DFT results

crystal, space group, method, remark, result
InGaSe₂, "P4/mmm, #123", DFT (LDA), -, conventional cell volume 87.89 Å³; number of formula units Z 1
Ag₂H₂F₅, "C2/m, #12", DFT (r2SCAN), -, conventional cell volume (18 atoms) 239.2 Å³
BaAu₄, "P6₃/mmc, #194", DFT (r2SCAN), -, conventional cell volume 606.6 Å³; number of formula units Z 4
Ca3Y4S8, R-3m, DFT (r2SCAN), -, "conventional cell volume (hexagonal axes, Z = 3) 1050 Å³; volume per atom 23.33 Å³"
Ru2TaNbO8, Immm, DFT (PBEsol), -, conventional cell volume (24 atoms) 265.4 Å³
BaSrIrNiO₆, "F4̄3m, #216", DFT (PBEsol), -, conventional cell volume 489.5 Å³; number of formula units Z 4
LaRu2GeN, Cmcm, DFT (r2SCAN), -, conventional cell volume 325.6 Å³; number of formula units Z 4
FeNi2Au, I4/mmm, DFT (r2SCAN), -, conventional cell volume (Z = 40) 2035 Å³
InAl₅As₃P₃, "P3m1, #156", DFT (PBEsol), -, conventional cell volume (Z = 1) 268.9 Å³; volume per atom 22.41 Å³
Be₃Hg₃SeTe₅, "P3m1, #156", DFT (PBEsol), -, conventional cell volume 325.1 Å³; number of formula units Z 1
Y₂BiN₂, "I4/mmm, #139", rMS-RPBEl, -, conventional cell volume 227.8 Å³; number of formula units Z 2; volume per atom 22.78 Å³
CuAgAl₂Te₄, "Aem2, #39", DFT (r2SCAN), -, conventional cell volume 932.4 Å³; number of formula units Z 4
GaAlSb2, R3m, DFT (PBEsol), -, conventional cell volume (hexagonal axes) 347.8 Å³; number of formula units Z 3
WO3, Im-3, PET-OMat-S (machine-learned potential), -, conventional cell volume (32 atoms) 459.0 Å³; volume per atom 14.34 Å³
Ru₅Ni₃, "Cmmm, #65", SevenNet-0 (machine-learned potential), -, conventional cell volume (Z = 2) 205.4 Å³
Mg₄HgSeTe₄, "Imm2, #44", DFT (r2SCAN), -, conventional cell volume 653.7 Å³; number of formula units Z 2
CuZr, R-3m, PET-OMat-S (machine-learned potential), -, conventional cell volume (hexagonal axes) 109.0 Å³; number of atoms in the cell 6
LaZrBiO6, P312, DFT (r2SCAN), -, conventional cell volume (9 atoms) 137.2 Å³
CuAgSi4P6, Cm, SG4, -, conventional cell volume 437.4 Å³; number of formula units Z 2; volume per atom 18.22 Å³
Ni₂IrSn₄, "R3̄m, #166", DFT (r2SCAN), -, conventional cell volume (hexagonal axes) 398.4 Å³; number of atoms in the cell 21; volume per atom 18.97 Å³
ordered LuSb₀.₇₅P₀.₂₅, "Pm3̄m, #221", DFT (PBE), doubtful, conventional cell volume 212.4 Å³; number of atoms in the cell 8
Ag₈Cu, "P3̄1m, #162", DFT (r2SCAN), -, conventional cell volume 150.2 Å³; number of atoms in the cell 9
GaNbSe₂Te₂, "P6̄m2, #187", r2SCAN+D3(BJ), -, conventional cell volume (Z = 1) 143.7 Å³
Nb₂CS, "P6̄m2, #187", DFT (r2SCAN), -, conventional cell volume (4 atoms) 54.16 Å³; volume per atom 13.54 Å³
ordered ScIn₀.₅Ga₀.₅, "P4/mmm, #123", DFT (r2SCAN), -, conventional cell volume (4 atoms) 81.68 Å³; volume per atom 20.42 Å³
Sr2MnNbO6, C2/m, DFT (r2SCAN), -, conventional cell volume 250.2 Å³; number of atoms in the cell 20
Sc4CdCu2Zn, R-3m, DFT (r2SCAN), -, conventional cell volume (hexagonal axes) 446.2 Å³; number of formula units Z 3
InVO₄-III, -, DFT (PBE), -, conventional cell volume (Z = 4) 339.6 Å³
ScCoAsH, "P4/nmm, #129", DFT (r2SCAN), -, conventional cell volume (8 atoms) 97.12 Å³
K₂CaI₂Br₂, "Immm, #71", r2SCAN+rVV10, -, conventional cell volume (Z = 2) 507.8 Å³
K3NbAs2, Ibam, DFT (r2SCAN), -, conventional cell volume (24 atoms) 761.8 Å³; volume per atom 31.74 Å³
ordered ZnS₀.₈Se₀.₂, "Cm, #8", Stillinger-Weber (force field), -, conventional cell volume (20 atoms) 410.4 Å³; volume per atom 20.52 Å³